DFT results

Formula & Space group & Case & Functional & Remark & Result \\
\hline
In3 Te4 Y1 & R-3m, #166 & neutral missing In atom (v$_{In}$) (site 2 of 2), 32-atom host supercell, chemical potentials taken from the elemental phases & PBEsol & - & formation energy 0.19 eV \\
Cl9 K1 W3 & P-31m, #162 & - & r2SCAN+U & - & formation energy -1.08 eV/atom \\
Mg3Sn5 & P4/mmm & - & r2SCAN & - & states at the Fermi level per eV per atom of its element (Sn 5s) 0.076; states at the Fermi level per eV per atom of its element (Sn 5p) 0.53 \\
Ge2 Nb8 Pd1 Sb4 & I-42m, #121 & - & r2SCAN & metallic, and in good metals electrons carry most of the heat & bulk over shear modulus 2.09; longitudinal sound speed 5.45 km/s; transverse sound speed 2.94 km/s; mean sound speed 3.29 km/s; Debye temperature 369 K; minimum lattice thermal conductivity 0.90 W/(m K) \\
Mn1 O1 S1 Sr1 & Cmc2$_{1}$, #36 & - & r2SCAN & - & shear modulus 29.6 GPa; Young's modulus 77.0 GPa; Poisson ratio 0.30; density 3.93 g/cm³; hydrostatic bulk modulus 64.3 GPa; universal anisotropy index 0.70 \\
Br10 Ni1 Y6 & P-1, #2 & - & r2SCAN+SOC & The undoped crystal's own electrons and holes change the coefficient by 10 μV/K or more up to 10¹⁹ per cm³ at 600 K and up to 10²⁰ at 900 K, and the second set's often at heavier doping and lower temperature too. Those values, of which some even have their sign reversed, hang on the gap, and on giving electrons and holes the same relaxation time. r2SCAN usually makes a gap too narrow. HSE06 gives these bands a gap of 0.86 eV & undoped Seebeck coefficient (300 K) -364 μV/K; undoped Seebeck coefficient (600 K) -291 μV/K; undoped Seebeck coefficient (900 K) -257 μV/K \\
Na3 S6 Sn2 U1 & C2/m, #12 & - & r2SCAN shifted to the HSE06 gap & - & theoretical onset above band gap 0.18 eV; onset of direct absorption at 10 per μm 2.25 eV; direct absorption at 589 nm 7.0 per μm; efficiency of an ideal solar cell 0.5 μm thick by direct absorption 24.8 % \\
La3CSe2 & Fddd & - & r2SCAN+rVV10 & - & mean Bader charge (La) 1.62 e; mean Bader charge (C) -2.10 e; mean Bader charge (Se) -1.39 e \\
N3 Zr4 & R-3m, #166 & - & r2SCAN & - & formation energy -1.75 eV/atom \\
Ba2 Mn1 O6 Sc1 & Fm-3m, #225 & - & r2SCAN+U & - & permittivity at 633 nm (ε1) 4.5; permittivity at 633 nm (ε2) 0.24 \\
ZnAuGaS3 & P1 & - & r2SCAN+rVV10 & - & formation energy -0.60 eV/atom \\
H3 N1 O6 Sr2 & P-62m, #189 & La incorporated on the Sr sublattice (La$_{Sr}$), chemical potentials set by the host's decomposition products & r2SCAN with HSE06 band edges & further charges may be stable & formation energy with Fermi level at valence band top (charge +1) -2.04 eV \\
B1 F5 Pd1 & P4/n, #85 & - & r2SCAN & - & mean spins with what they induce (Pd) 2 μB \\
MgBeTe2 & I-42d & - & r2SCAN+rVV10 & - & gap slope with pressure -60.7 meV/GPa; theoretical gap slope with log volume 2.93 eV; theoretical least direct gap slope with log volume 2.93 eV; hydrostatic bulk modulus 48.2 GPa \\
B2 Ba1 O6 Zn2 & P2$_{1}$2$_{1}$2$_{1}$, #19 & - & r2SCAN & - & rms displacement at 298 K (Ba, a) 0.113 Å; rms displacement at 298 K (Ba, b) 0.112 Å; rms displacement at 298 K (Ba, c) 0.101 Å; rms displacement at 298 K (Zn, a) 0.093 Å; rms displacement at 298 K (Zn, b) 0.109 Å; rms displacement at 298 K (Zn, c) 0.098 Å \\
Cl2 Fe1 Mn1 Y2 & P3m1, #156 & - & r2SCAN+rVV10 & - & daylight through a 10 nm film 44 %; width of hyperbolic range 0.05 eV; mean interband ε2 from 800 to 2500 nm 8.6 \\